Simulation summary

Calculations on the trigonal Ho2O2Se(0001)/cubic calcium fluoride (111) heterojunction with r2SCAN+rVV10 with HSE06 band edges (remark: 4f levels left out) yield a hole barrier from the film into the substrate of 4.98 eV and an electron barrier from the substrate into the film of -1.55 eV. With r2SCAN+rVV10 with HSE06 band edges, we obtain for the cubic sodium oxide (110)/cubic lead sulfide (100) heterojunction a hole barrier from the film into the substrate of -1.91 eV and an electron barrier from the substrate into the film of 1.24 eV.